Simulation summary

| compound | symmetry | case | functional | result |
|---|---|---|---|---|
| platinum diselenide (0001) (P-3m1)/platinum silicide (011) (Pnma) | - | - | r²SCAN+rVV10 | W_sep 0.792 J m⁻²; shortest nearest-neighbor distance across the interface 2.39 angstrom; contact potential difference -0.107 eV |
| NaCdPS4 | I-4 | - | evGW0@r²SCAN | theoretical E_g^dir 5.298 eV |
| Ca3VN3 | Cmcm | (001) surface, ending in Ca3VN3 over Ca3VN3 | r²SCAN | surface energy per unit area 1.0 J m⁻² |
| LiCa4B3N6 | Im-3m | - | r²SCAN | ΔE_f -1.3 eV/atom |